| Crystal | Symmetry | Method | Result |
|---|---|---|---|
| Au$_3$InSb | Cmcm | r²SCAN | mean Bader charge (Au) -0.47 e; mean Bader charge (In) 0.84 e; mean Bader charge (Sb) 0.56 e |
| HgSbI3 | R-3 | r2SCAN+rVV10 | mean Bader charge (Hg) 0.00 e; mean Bader charge (Sb) 1.03 e; mean Bader charge (I) -0.34 e |